Task: estimate the r2SCAN+rVV10 result for C5H7N5O6 [P-1, no. 2].
Answer: conduction-band density-of-states effective mass 2.0 m₀, N_c at 300 K 7e+19 cm⁻³, splitting between the lowest and second-lowest conduction bands 0.23 eV, effective mass of holes 6.7 m₀, density of states effective mass of holes 6.4 m₀ and effective DOS N_v (T = 300 K) 4.1e+20 cm⁻³

Q: What does r²SCAN give for Zr9Mo4O3 [P63/mmc, no. 194]?
A: The vibrational free energy at 50 K is 39 meV per atom, the vibrational free energy at 100 K is 37 meV per atom, the vibrational free energy at 200 K is 22 meV per atom, the vibrational free energy at 298 K is -2 meV per atom, the vibrational free energy at 600 K is -119 meV per atom and the vibrational free energy at 1000 K is -332 meV per atom.

Task: estimate the r2SCAN+rVV10 shifted to the HSE06 gap result for KNaCuBr3 [P21/m].
Answer: n_∞ 1.74, high-frequency dielectric constant 3.03, optical constant n at 589 nm 1.77, double refraction at long wavelengths 0.022, optical birefringence at 589 nm 0.028 and ν_d 32

Task: estimate the r2SCAN+U+rVV10 shifted to the HSE06 gap result for Cs3CuMn2Cl9 [C2/m].
Answer: 589 nm refractive index for polarization 15° off the c-axis 1.86, refractive index for 589 nm light polarised at an angle of 12° to the a-axis 2.27 and b-axis refractive index at 589 nm 3.36

Task: estimate the PET-MAD-S 1.6 (machine-learned potential) result for TiNbV2N4 [P4/mmm] (+2% biaxial strain in the (110) plane).
Answer: average volume per atom 9.8 Å3/atom

Q: What does r2SCAN + SOC give for K2TlBiF6 [R3, no. 146]?
A: The spin splitting ΔE_VB is 7 meV, the spin-splitting coefficient α_VB is 0.15 eV Å, the spin-splitting energy ΔE (CB) is 57 meV and the linear spin-splitting coefficient of the conduction band is 0.39 eV Å.

Q: What does r²SCAN give for Pt2InS3 [P-3m1, no. 164]?
A: The reflectance at 450 nm is 39 %, the reflectance at 550 nm is 37 %, the reflectance at 633 nm is 31 % and the reflectance at 650 nm is 31 %.

Task: estimate the r²SCAN result for ZnInAlS4 [I-4] (at 600 K).
Answer: lattice thermal conductivity along the a axis within a single 100 nm grain 2.4 W/(m K), κ_L along b in a single 100 nm grain 2.4 W/(m K) and single-grain lattice thermal conductivity κ_l (c axis, 100 nm grain) 2.8 W/(m K)

Q: What does r2SCAN+U give for cubic perovskite LaCrO3?
A: The ⟨V_Bader⟩(La) is 17.6 Å³, the ⟨V_Bader⟩(Cr) is 6.9 Å³ and the ⟨V_Bader⟩(O) is 11.2 Å³.

Task: estimate the r²SCAN result for Mg3Rh3Zn [Cmmm, no. 65].
Answer: average Mg Bader charge 1.54 e, average Rh Bader charge -1.58 e and average Zn Bader charge 0.14 e

Task: estimate the r2SCAN+U+rVV10 result for Cs3NaCr2Br9 [P-3m1, no. 164].
Answer: conduction-band density-of-states effective mass 0.42 m₀, N_c at 300 K 6.9e+18 cm⁻³, spacing of the two lowest conduction bands in the spin channel of the CBM 0.21 eV, spin splitting between the conduction band edges 2.40 eV, effective mass of holes 2.3 m₀ and density of states effective mass of holes 4.1 m₀

Q: What does r²SCAN give for La2MnRh3Sb4 [P-4m2, no. 115]?
A: The size of the Mn NMR quadrupolar coupling C_Q is 1.64 MHz and the highest Mn NQR frequency is 0.493 MHz.